Computed values

- Co₄Fe₃ (I4/mmm, tetragonal): r2SCAN meta-GGA conventional cell volume (14 atoms) 158.5 Å³
- Ag₄O₁₂Sn₃Zn₄ (R3m, rhombohedral): HSE06 hybrid DFT volume of the unit cell (hexagonal axes, Z = 3) 953.6 Å³
- Zn3Al (P4/mmm): DFT (PBEsol) unit cell volume 58.90 Å³, number of atoms in the cell 4, volume per atom 14.72 Å³
- LaRhGa4Ge2 (P4/mmm): r2SCAN meta-GGA conventional cell volume (Z = 1) 152.0 Å³
- PtGaAgZn (P4mm): r2SCAN meta-GGA unit cell volume 63.45 Å³, number of atoms in the cell 4, volume per atom 15.86 Å³
- Ga₃PtRu₂ (P4/mmm, tetragonal): DFT (PBEsol) unit cell volume (6 atoms) 82.77 Å³, volume per atom 13.79 Å³
- AlC₄NSi₄ (Pmc2₁, orthorhombic): r2SCAN meta-GGA unit cell volume 414.4 Å³, number of atoms in the cell 40
- Al₂GaNi₉ (P4/mmm, tetragonal): PET-OMat-S (machine-learned potential) unit cell volume 135.5 Å³, number of formula units Z 1
- Ba₂OSc₂Si₂ (I4/mmm, tetragonal): r2SCAN-L unit cell volume 342.4 Å³, number of atoms in the cell 14
- AsCHf₂ (R-3m, rhombohedral): DFT-LDA volume of the conventional unit cell (hexagonal axes, Z = 3) 182.0 Å³
- tetragonal zircon bismuth vanadium tetraoxide (I4₁/amd, tetragonal): r2SCAN meta-GGA volume of the unit cell 343.7 Å³, number of formula units Z 4
- AlLiO₈Te₂ (C2/m, monoclinic): DFT (PBEsol) volume of the unit cell (24 atoms) 302.3 Å³